Compound, Space group, Theory, Result
AlAgMg₄, #97, r2SCAN meta-GGA, "ω_p 6.24 eV; Fermi-surface rms average of v_F 8.85 ×10⁵ m/s; ρλ 11.9 ×10⁻¹⁶ Ω m²; ω_p,min 5.86 eV; maximum plasma energy ħω_p 6.42 eV; ρλ product along the best axis 11.1 ×10⁻¹⁶ Ω m²"
amorphous SiLaOx (Si:La = 51:49), -, a learned potential, mass density 4.487 g/cm³; atomic density 67.385 atoms/nm³; average coordination number of the cations 5.614